Simulation summary

compound, space group, case, theory, remark, result
cubic SnTe₃O₈, "Ia3̄, No. 206", Sn-on-Te antisite, r2SCAN with HSE06 band edges, further charges may be stable, emission bandwidth at room temperature for hole capture by a center of charge -1 0.63 eV
2H-gallium arsenide, -, Ga-on-As antisite, r2SCAN with HSE06 band edges, -, emission bandwidth at room temperature for hole capture by a center of charge -2 0.21 eV
RbYO2, R-3m, interstitial O, r2SCAN with HSE06 band edges, further charges may be stable, emission bandwidth at room temperature for hole capture by a center of charge -2 0.67 eV
cubic Al₃InP₄, "P4̄3m, No. 215", P vacancy, HSE06, -, emission bandwidth at room temperature for hole capture by a center of charge 0 0.37 eV
rhombohedral ScY₃O₆, "R3̄, No. 148", "Zr on the Sc site, 3b site (0, 0, 0.5)", HSE06, -, emission bandwidth at room temperature for hole capture by a center of charge 0 0.73 eV
trigonal Sm₂O₂CN₂, "P3̄m1, No. 164", Cl on the O site, r2SCAN with HSE06 band edges, further charges may be stable, emission bandwidth at room temperature for hole capture by a center of charge 0 0.57 eV
chalcopyrite silver aluminum telluride, -, F on the Te site, r2SCAN+rVV10 with HSE06 band edges, -, emission bandwidth at room temperature for hole capture by a center of charge 0 0.46 eV
ilmenite-type zinc metatitanate, -, Cl on the O site, r2SCAN with HSE06 band edges, further charges may be stable, emission bandwidth at room temperature for hole capture by a center of charge 0 0.61 eV
orthorhombic GaScSr₂S₅, "Cmc2₁, No. 36", "N on the S site, site 4a: 0 0.05 0.64", r2SCAN with HSE06 band edges, -, PL band width W(300 K) for electron capture by the 0 state 0.49 eV
ThCl4, I41/amd, Y on Th's site, r2SCAN+rVV10 with HSE06 band edges, further charges may be stable, PL band width W(300 K) for electron capture by the 0 state 0.71 eV
ilmenite-type MgSnO3, R-3, Al on Sn's site, r2SCAN with HSE06 band edges, further charges may be stable, PL band width W(300 K) for electron capture by the 0 state 0.74 eV
Ca3In2As4, Pnnm, "In on As's site, site 4g at 0.23 0.83 0", r2SCAN+rVV10 with HSE06 band edges, -, emission bandwidth at room temperature for hole capture by a center of charge -1 0.22 eV